Computed values

DFT (r2SCAN) predicts that LiAu3 (Pm-3m) has a CIE L* of 87, a color coordinate a* of 8, a b* value of 24 and a colour coordinate C* (CIELAB) of 25. DFT (r2SCAN) predicts that Zr6Rh5Cu (Immm) has a N(E_F) of 1.00 per eV per atom.